Simulation summary

At the DFT (PBEsol) level, Ba2ScBiO6 (R-3) ((0001)-plane biaxial strain: +1%) (remark: without LO-TO splitting) shows an ω_max(Γ) of 681 cm^-1.